CoNi3 (R-3m)
functional: hybrid DFT (HSE06)
theoretical bandgap: 0.00 eV

orthorhombic SnZnCuO4 (Imma), 600 K
functional: DFT (r2SCAN)
50% thermal conductivity accumulation frequency: 61 cm-1
90% thermal conductivity accumulation frequency: 167 cm-1

orthorhombic Cu3Ho2RbS5 (Cmcm)
functional: DFT (r2SCAN)
ratio of bulk to shear moduli (K/G): 1.68
longitudinal acoustic velocity: 4.36 km s⁻¹
transverse speed of sound: 2.51 km s⁻¹
mean sound velocity v_m: 2.79 km s⁻¹
Θ_D: 304 K
κ_min: 0.70 W/mK

tetragonal Zn3BeTe4 (I-42m)
functional: DFT (r2SCAN)
remark: without LO-TO splitting
highest optical phonon frequency at Γ: 428 cm-1

monoclinic Ti5MgO10 (P21/m)
functional: r2SCAN+U
magnetic moment: 0.00 μB/atom

PtSn2(111) [Fm-3m] covered by sodium(111) [Im-3m]
functional: r2SCAN+rVV10
ideal work of separation (W_sep): 1.12 J m-2
shortest interatomic distance across the interface: 2.96 Å
ΔΦ (Na relative to PtSn2): -1.64 eV

TiPd6Sn (P4/mmm)
functional: DFT (r2SCAN)
DOS(E_F): 0.23 per eV per atom

baryte-type caesium permanganate
functional: DFT (LDA)
theoretical bandgap: 2.35 eV

cubic RhRuMnGe (F-43m)
functional: MACE-MPA-0 (machine-learned potential)
v_L (polycrystal): 5.920 km s⁻¹
transverse acoustic velocity v_T in polycrystalline form: 2.940 km s⁻¹
elastic Debye temperature θ_D: 408.8 K

amorphous (Nb2O5)0.222(Ta2O5)0.044(TeO2)0.734
functional: r2SCAN+rVV10
remark: a learned potential made the glass
mean Born charge of Nb: 6.48 e
mean Born charge of O: -2.41 e
mean Born charge of Ta: 6.67 e
mean Born charge of Te: 4.48 e

orthorhombic NaFeCl4 (sodium tetrachloroferrate(III)) (P212121)
functional: r2SCAN+U+rVV10
nearest-neighbour bond length d(Fe–Cl): 2.20 Å
nearest-neighbour bond length d(Na–Cl): 2.77 Å

Zr6Ge2B (P-62m)
functional: DFT (r2SCAN)
dip position in the reflection spectrum: 450 nm
reflectivity at the dip: 36 %

tetragonal Ru2LaSiAs (I4mm), (001) in-plane biaxial strain of -1%
functional: PET-MAD-S 1.6 (machine-learned potential)
wavenumber of the lowest-lying optical phonon at the Brillouin zone centre (negative if imaginary): 97.24 cm-1

orthorhombic CdLi2SiS4 (Pmn21)
functional: derived from HSE06, and from the study of doping limits (r2SCAN, against HSE06's band edges)
separation of the n-type and p-type Fermi-level pinning energies: 1.85 eV

trigonal Ti8Hg4Mg8O11 (P-3m1), (0001)-oriented surface
functional: DFT (r2SCAN)
surface formation energy: 0.19 J m-2

hexagonal Ti5Sb3Se (P63/mcm)
functional: DFT (r2SCAN)
average QTAIM atomic volume of Ti: 11.9 Å^3
average QTAIM atomic volume of Sb: 28.5 Å^3
average QTAIM atomic volume of Se: 20.5 Å^3